First-principles data

the study of doping limits (r2SCAN+rVV10, against HSE06's band edges) gives CsCdScTe3 (Cmcm) a p-type Fermi level limit above E<sub>v</sub> of -0.20 eV and an n-type doping limit below the conduction band minimum of 0.40 eV.